Calculated properties

r2SCAN+SOC gives BaZnAlGa2 in Imm2, #44 a volume of the unit cell (10 atoms) of 221.3 Å³ and a volume per atom of 22.13 Å³.
PBE gives TaNbN2 in C2/m a volume of the unit cell (16 atoms) of 173.9 Å³ and a volume per atom of 10.87 Å³.
LDA gives SrAu2Ga2 in P4/nmm, #129 a volume of the unit cell of 204.6 Å³, a number of atoms in the cell of 10 and a volume per atom of 20.46 Å³.
r2SCAN predicts that NaLiB2O4 in P-1, #2 has a volume of the unit cell of 162.4 Å³, a number of formula units Z of 2 and a volume per atom of 10.15 Å³.